Calculated properties

When Ni2Sc5Y (Amm2) is calculated with PBE, the conventional cell volume is 346.9 Å³ and the number of atoms in the cell is 16.

We ran r2SCAN+U on Mn4RbSe8 (R-3m) and found that its conventional cell volume (hexagonal axes) is 1190 Å³, its number of atoms in the cell is 39 and its volume per atom is 30.50 Å³.

When Ru2N (I4_1/amd) is calculated with r²SCAN, the conventional cell volume is 135.1 Å³ and the number of formula units Z is 4.

When Ta2NbC3 (P-3m1) is calculated with r²SCAN, the conventional cell volume is 67.11 Å³ and the number of formula units Z is 1.